First-principles data

Formula & Symmetry & System & Theory & Remark & Result \\
\hline
Ca(BC4N4)2·3H2O & P-1 & - & r2SCAN+rVV10 & - & elastic stiffness constant C44 9.3 GPa; elastic stiffness constant C55 8.8 GPa; elastic stiffness constant C66 8.5 GPa; elastic stiffness constant C14 0.7 GPa; elastic stiffness constant C15 -4.8 GPa; elastic stiffness constant C16 -1.8 GPa \\
CeIr4B4 & P42/n & - & r2SCAN meta-GGA & - & B-site Vzz 1.28 ×10²¹ V/m²; boron electric field gradient (EFG) asymmetry parameter 0.70; B NQCC (absolute value) 1.26 MHz; highest-frequency B NQR line 0.678 MHz \\
LiK2Rb3As2 & R-3m & - & HSE06 hybrid DFT & doubtful & reciprocal of the direction-averaged inverse hole effective mass 2.480 m_0 \\
Sr2CrN3 & Cmcm & - & r2SCAN meta-GGA & - & logarithmic derivative of the magnetic moment with respect to volume 3.10; bulk modulus −V(∂P/∂V) 98.0 GPa \\
Fm-3m Cs2ZrCl6(100) on 4H SiC(11-20) & - & - & r2SCAN+rVV10 & - & work of separation (WoS) 0.306 J/m^2; minimum atom–atom distance between film and substrate 2.30 angstrom; dipole potential step across the interface -2.44 eV \\
Mg5Sn2 & C2/m & - & GAM & - & V/N 22.9 Å³/atom \\
2H-WS2 & P63/mmc & vacancy of W next to a vacancy of W & r2SCAN meta-GGA & - & association energy (positive if bound) for (V_W–V_W) (q = 0) from V_W (q = 0) + V_W (q = 0) 2.09 eV \\
MoTa2O6 & P-31m & - & HSE06 hybrid DFT & - & magnitude of the largest Mo magnetic moment within atomic spheres 1.82 Bohr magnetons; magnitude of the largest Ta magnetic moment within atomic spheres 0.18 Bohr magnetons \\
WO2 & P42/mnm & - & r2SCAN+U & - & ε2^inter(0.5 eV) 3.6; ε2^inter(0.75 eV) 7.7; ε2^inter(1 eV) 10; ε2^inter(1.25 eV) 7.4; ε2^inter(1.5 eV) 4.6; ε2^inter(2 eV) 4.0 \\
Ni11Co4La3 & Cmmm & - & r2SCAN meta-GGA & - & energy relative to competing phases 36 meV atom⁻¹; density of states at the Fermi energy 0.57 per eV per atom \\
amorphous Ta0.6Ti0.4O2.3 & - & - & r2SCAN+rVV10 & a learned potential made the glass; this method failed its lab check; its conductivities tend to be low & vibrational thermal conductivity at 100 K in the Allen–Feldman model 0.397 W/m-K; vibrational thermal conductivity at 150 K in the Allen–Feldman model 0.558 W/m-K; vibrational thermal conductivity at 200 K in the Allen–Feldman model 0.676 W/m-K; vibrational thermal conductivity at 250 K in the Allen–Feldman model 0.764 W/m-K; vibrational thermal conductivity at 400 K in the Allen–Feldman model 0.913 W/m-K; vibrational thermal conductivity at 500 K in the Allen–Feldman model 0.962 W/m-K \\
Sn2In3Ni5 & Cmcm & - & r2SCAN meta-GGA & - & ħω_p (intraband, unscreened) 4.44 eV; smallest principal value of unscreened ħω_p 3.43 eV; lowest plasmon excitation energy 13.58 eV; opaque-surface solar absorptance α_sol 45 %; VLT (10 nm film) 32 %; width of the photon-energy range with hyperbolic dispersion 0.00 eV \\
GeP2 & Pbam & - & r2SCAN meta-GGA & - & magnetic moment per atom 0.00 μB/atom \\
TiSe2 & R-3m & atomically thin sheet, layer count 1 & optB88-vdW & - & cleaving energy 0.33 J/m^2 \\
ZnPdBaGe2 & I-4m2 & - & r2SCAN meta-GGA & - & Ba-site Vzz 0.92 ×10²¹ V/m²; barium electric field gradient (EFG) asymmetry parameter 0.00; Ba NQCC (absolute value) 5.23 MHz; highest-frequency Ba NQR line 2.61 MHz; Pd-site Vzz 0.64 ×10²¹ V/m²; palladium electric field gradient (EFG) asymmetry parameter 0.00 \\
V5Zr & Cmmm & - & GGA-PBEsol & - & DOS within ~0.2 eV of EF 1.732 states/eV per atom; modulus of rigidity (Hill average) 19.90 GPa; VRH-averaged elastic modulus E 57.32 GPa; isotropically averaged Drude plasma energy 5.167 eV; ρ × λ (directional average) 5.793 10⁻¹⁶ Ω m²; Poisson's ratio (Voigt–Reuss–Hill average) 0.440 \\
Sc2Sr2BaO6 & I4/mmm & - & SCAN+rVV10 & - & reciprocal of the direction-averaged inverse hole effective mass 1.356 m_0 \\
Zr2CO & R-3m & - & GGA-PBEsol & - & θD^el 596.0 K \\
Zn4Pd4Zr3 & Immm & - & r2SCAN meta-GGA & - & Zr-4d N(EF) per eV per Zr atom 1.33; Pd-4d N(EF) per eV per Pd atom 0.27; Zn-3d N(EF) per eV per Zn atom 0.010 \\
K2Ge2Se3 & C2/m & - & r2SCAN+rVV10 & - & V/N 28.6 Å³/atom \\
Sn2Pd3Rh & Pmc21 & - & r2SCAN meta-GGA & - & ħω_p (intraband, unscreened) 3.22 eV; smallest principal value of unscreened ħω_p 2.55 eV; plasmonic FOM (−Re ε/Im ε) at 633 nm 0.31; opaque-surface solar absorptance α_sol 40 %; VLT (10 nm film) 29 %; width of the photon-energy range with hyperbolic dispersion 0.00 eV \\
AlKSiS4 & I-4 & at T = 300 K & r2SCAN+rVV10 & - & cubic-to-harmonic force ratio in percent at classical thermal displacements 17; percent 4-phonon contribution to τ⁻¹ of heat-carrying phonons 23; wave-like tunneling share of κL in percent 17 \\
NH8LiP2O8 & P21/c & - & r2SCAN+rVV10 & - & elastic stiffness constant C46 -4.3 GPa \\
Ge3TeSe2 & P21/m & - & HSE06 + spin-orbit coupling & - & S_undoped(300 K) with DOS scattering -616 μV/K; S_undoped(600 K) with DOS scattering -287 μV/K; S_undoped(900 K) with DOS scattering -158 μV/K \\